{"formula": "Ga4BiSb3", "sg": "P-43m", "xc": "DFT-HSE06", "maximum phonon frequency at Γ (simulation cell) [cm^-1]": 218.5, "enthalpy of mixing ΔH_mix from the F-43m end members GaSb and GaBi [meV/atom]": 5.627}
{"formula": "In₂STe₂", "sg": "No. 9", "xc": "DFT-r2SCAN", "maximum phonon frequency at Γ (simulation cell) [cm^-1]": 334.1}
{"formula": "ZnGa₂SiAs₃P", "sg": "No. 8", "xc": "DFT-r2SCAN", "maximum phonon frequency at Γ (simulation cell) [cm^-1]": 443.9, "enthalpy of mixing ΔH_mix from the I-42m end members ZnGa₂SiAs₄ and ZnGa₂SiP₄ [meV/atom]": 3.722}
{"formula": "Nb₄Au", "sg": "No. 87", "xc": "MACE-MPA-0 (machine-learned potential)", "maximum phonon frequency at Γ (simulation cell) [cm^-1]": 167.0}
{"formula": "Sc₂MnAgC", "sg": "No. 123", "case": "ε_[001] = +0.5%, uniaxial", "xc": "MACE-MPA-0 (machine-learned potential)", "maximum phonon frequency at Γ (simulation cell) [cm^-1]": 583.4, "E_strain [meV/atom]": 0.137, "stress along the uniaxial loading direction (positive for tension) [GPa]": 0.547}
{"formula": "In₂Br₅Cl", "sg": "No. 1", "xc": "HSE06+D3", "maximum phonon frequency at Γ (simulation cell) [cm^-1]": 248.6, "enthalpy of mixing ΔH_mix from the C2/m end members InCl₃ and InBr₃ [meV/atom]": 1.621}
{"formula": "Ba₂Al₂O₅", "sg": "No. 121", "xc": "DFT-PBEsol", "maximum phonon frequency at Γ (simulation cell) [cm^-1]": 829.4}
{"formula": "Zn₃HgSe₄", "sg": "No. 38", "xc": "DFT-PBEsol", "maximum phonon frequency at Γ (simulation cell) [cm^-1]": 223.1, "enthalpy of mixing ΔH_mix from the P42/mnm end members HgSe and ZnSe [meV/atom]": 19.08}
{"formula": "beta-MoO₃", "xc": "DFT-HSE06", "maximum phonon frequency at Γ (simulation cell) [cm^-1]": 1074}
{"formula": "BaCu₂", "sg": "No. 65", "xc": "SevenNet-0 (machine-learned potential)", "maximum phonon frequency at Γ (simulation cell) [cm^-1]": 147.0}
{"formula": "L12 Pt₃Ni", "xc": "EAM (force field)", "maximum phonon frequency at Γ (simulation cell) [cm^-1]": 203.0}
{"formula": "Mg₃Hf₂TiIr₃Ga₃", "sg": "No. 44", "xc": "DFT-HSE06", "maximum phonon frequency at Γ (simulation cell) [cm^-1]": 366.8, "enthalpy of mixing ΔH_mix from the F-43m end members MgTiIrGa and MgHfIrGa [meV/atom]": -0.763}